| formula | space group | method | remark | result | experimental value |
|---|---|---|---|---|---|
| CaGdTiMoO6 | P21 | HSE06, on the structure from r²SCAN+U, of the electrons alone, at long wavelengths | - | real part of the refractive index 2.375; birefringence magnitude 0.202 | - |
| WO2Cl2 | Pmc2_1, #26 | r²SCAN+rVV10 | elastically unstable | D_calc 4.05 g cm⁻³ | WO2Cl2 (orthorhombic): density = 4.67 g/cm³ (298 K) |
| Ti3P | P4_2/n, #86 | r2SCAN meta-GGA | - | net spin moment 0.00 μ_B/atom | - |
| Cu5ZnAl4 | P4/mmm, #123 | r2SCAN meta-GGA | - | interband contribution to ε_2 at 3 eV 14; interband contribution to ε_2 at 5 eV 5.2 | - |
| glassy Al38.9Si4.8O32.6N23.6 | - | r2SCAN meta-GGA | a learned potential made the glass | static dielectric constant ε_0 9.395 | - |
| ZrFe4Ge2 | Pnnm, #58 | r2SCAN meta-GGA | - | log-log slope of magnetic moment versus volume 0.79; bulk modulus (K) 146 GPa | - |
| K3NpF8 | I4/mmm, #139 | r²SCAN+U | - | net spin moment 0.17 μ_B/atom | - |
| Hf3Zr2In2 | C2/m, #12 | r2SCAN meta-GGA | - | σ_abs/V for a small spherical nanoparticle in water at λ = 400–700 nm 15 μm²/μm³; σ_abs/V for a small spherical nanoparticle in water at λ = 700–1350 nm 4.9 μm²/μm³ | - |
| Pb7S2Se2Te3 | C2/m, #12 | r2SCAN meta-GGA | - | average volume per atom 30.9 Å³ per atom | - |
| EuNi4B | P6/mmm | r2SCAN meta-GGA | - | shear modulus of elasticity 70.3 GPa; modulus of elasticity 182 GPa; Poisson's ratio 0.30; D_calc 8.79 g cm⁻³; bulk modulus (K) 150 GPa; elastic anisotropy index Aᵁ 0.04 | - |
| Cu2NiF8 | P2_1/c, #14 | r²SCAN+U | - | computed E_g 0.94 eV | - |
| BaSrHf2O6 | I-42m, #121 | B3LYP | - | computed lowest direct band-gap energy E_dir 5.859 eV | - |